Al15C32HfSc17Zr7 [No. 8] by r2SCAN meta-GGA -> magnetic moment 0.00 μB/formula unit
COSc2 [No. 166] by r2SCAN meta-GGA -> total spin moment 0.00 μB per formula unit
Rb2Ni(SO4)2·6H2O [P21/c] by r2SCAN meta-GGA (remark: the magnetic order is undecided) -> total magnetic moment 2.00 μB per formula unit
Bi4Li3MgSn4Y4 [No. 38] by r²SCAN+rVV10 -> magnetic moment 0.00 μB/formula unit
IrTa [No. 123] by r2SCAN meta-GGA -> magnetic moment 0.00 μB/formula unit
V2C [P-3m1] by r2SCAN meta-GGA -> magnetic moment 0.00 μB/formula unit
RbCrS2 [R3m] by rVV10+U (remark: another spin order may be lower) -> M_tot per f.u. 3.0 μ_B
wolframite-type MnMoO4 [P2/c] by HSE06 hybrid DFT -> total spin moment 0.00 μB/formula unit
Ba2Ge2Mg [No. 127] by r²SCANh (remark: the magnetic order is undecided) -> total magnetic moment 0.36 μB/formula unit
tetragonal thallium indium ditelluride [No. 140] by r²SCAN+rVV10 -> magnetic moment per formula unit 0.00 μB
WMn2B2 [Amm2] by r2SCAN meta-GGA -> net moment 0.00 μB/formula unit
Gd3Sc5O12 [Ia-3d] by r2SCAN meta-GGA (remark: the magnetic order is undecided) -> total magnetic moment per formula unit 0.00 μB